Formula  Space group  Functional  Bulk modulus B [GPa]
Ca5VN5  #57  DFT-r2SCAN  101